Computed values

* Pt3Bi4Te2 (space group P31m): r2SCAN+rVV10 interband ε2 (0.5 eV) 117, interband ε2 (0.75 eV) 57, interband ε2 (1 eV) 41, interband ε2 (1.25 eV) 24, interband ε2 (1.5 eV) 22, interband ε2 (2 eV) 18
* Gd4CoAt5 (space group P-1): r2SCAN+rVV10 mean Bader charge (Gd) 1.38 e, mean Bader charge (Co) -2.15 e, mean Bader charge (At) -0.68 e
* U2PtC2 (space group I4/mmm): r²SCAN states at the Fermi level per eV per atom of its element (U 6d) 0.27, states at the Fermi level per eV per atom of its element (U 5f) 1.06, states at the Fermi level per eV per atom of its element (Pt 5d) 0.13, states at the Fermi level per eV per atom of its element (C 2p) 0.091
* Fr2NiCl6(110) slab (space group Fm-3m), 3.6 Å film: r²SCAN surface ionization energy 6.8 eV
* C22H24CoN4O8 (space group P-1): r2SCAN+rVV10 mean Bader charge (N) -1.34 e, mean Bader charge (H) 0.26 e, mean Bader charge (Co) 1.42 e, mean Bader charge (C) 0.35 e, mean Bader charge (O) -1.27 e
* Rb2Ce2USe6 (space group C2/m): HSE calculated band gap 2.5 eV
* LaAu6Zn6 (space group Immm): r²SCAN unscreened plasma energy of free electrons 4.87 eV, least unscreened plasma energy over polarisations 4.26 eV, lowest plasmon 11.46 eV, plasmonic quality −ε1/ε2 at 633 nm 0.61, sunlight absorbed by an opaque piece 27 %, daylight through a 10 nm film 22 %
* Zn6SnSiNF (space group F-43m): r²SCAN (remark: doubtful) density of states within about 0.2 eV of the Fermi level 0.248 states/eV per atom
* InGa3AsBi3 (space group Amm2), +0.5% biaxial strain in the (001) plane: MACE-MPA-0+D3(BJ) (machine-learned potential) lowest optical phonon at the zone centre (negative if imaginary) 32.57 cm⁻¹
* Hf4FeCuP2 (space group Pm): r²SCAN states at Fermi level with spin-orbit coupling 0.49 per eV per atom, cohesive energy with spin-orbit coupling 5.74 eV/atom
* antiperovskite Ti3AlN(100) slab: r²SCAN surface energy 1.8 J/m²
* Ta3N5 (space group Cmcm), P_N defect, site 8f at 0 0.31 0.07: r2SCAN with HSE06 band edges (remark: further charges may be stable) zero phonon line (hole capture at charge +3) 1.85 eV, relaxation energy (hole capture at charge +3) 0.50 eV, mean phonon energy (hole capture at charge +3) 59 meV, lower bound on the Huang Rhys factor (hole capture at charge +3) 8.5, emission peak if radiative (hole capture at charge +3) 1.35 eV
* mozartite CaMnSiO4(OH): r2SCAN+U electron mass (along a) 1.3 m_e, electron mass (along c) 1.6 m_e, electron mass (along b) 2.4 m_e
* GdCuS2 (space group P21/c), (110) surface, 9.3 Å film: HSE surface ionization energy 5.2 eV
* Y3AuZn (space group Cmcm): r²SCAN net magnetic moment 0.0 μB per atom
* Ti4VN4 (space group I4/m): r²SCAN formation energy -1.7 eV per atom